When Pb4Bi2O (I4/mmm, tetragonal) is calculated with vdW-DF-cx, the cell volume (Z = 2) is 411.4 Å³.